With PBEsol+U+V (U and V by linear response), we obtain for MnO2 [P2/m] (element: Mn) a PBEsol+U+V max. site moment of 2.91 μ_B.